First-principles data

silver magnesium aluminum sulfide (AgMg2AlS4) (I-42m, tetragonal) / r²SCAN shifted to the HSE06 gap / static refractive index n(0): 2.11 / high-frequency relative permittivity: 4.44 / refractive index at 589 nm: 2.18 / double refraction at long wavelengths: 0.037 / birefringence value (Δn) at λ = 589 nm: 0.044 / Abbe number Vd: 21
Rb2NpBr4Cl2 (C2/m, monoclinic) / r²SCAN+rVV10 shifted to the HSE06 gap / static refractive index n(0): 1.79 / high-frequency relative permittivity: 3.20 / refractive index at 589 nm: 1.83 / double refraction at long wavelengths: 0.045 / birefringence value (Δn) at λ = 589 nm: 0.056 / Abbe number Vd: 26
sodium barium bismuth arsenide (Na3Ba3BiAs2) (P-62m, hexagonal) / r²SCAN+rVV10 shifted to the HSE06 gap / static refractive index n(0): 2.93 / high-frequency relative permittivity: 8.59 / refractive index at 589 nm: 3.66 / double refraction at long wavelengths: 0.012 / birefringence value (Δn) at λ = 589 nm: 0.407 / lowest photon energy with direct absorption coefficient α_dir ≥ 1 μm⁻¹: 1.49 eV
Fr2AgAs (Cmcm) / r²SCAN+rVV10 shifted to the HSE06 gap / static refractive index n(0): 2.70 / high-frequency relative permittivity: 7.28 / refractive index at 589 nm: 3.45 / double refraction at long wavelengths: 0.262 / birefringence value (Δn) at λ = 589 nm: 0.792 / lowest photon energy with direct absorption coefficient α_dir ≥ 1 μm⁻¹: 1.75 eV